DFT results

According to DFT-r2SCAN, Sr4Cd3Si5 (space group P-6m2) has a cell volume V (12 atoms) of 311.6 Å³.
At the DFT-PBEsol level, Y2ZnAlC (space group P4/mmm) shows a cell volume V of 94.23 Å³, a number of atoms in the cell of 5 and a volume per atom of 18.85 Å³.
At the DFT-r2SCAN level, Ca2Ag3Zn4Al (space group P-4m2) shows a cell volume V (Z = 1) of 199.0 Å³ and a volume per atom of 19.90 Å³.
According to DFT-PBEsol, BaSBr (space group Immm) has a cell volume V (Z = 4) of 410.9 Å³.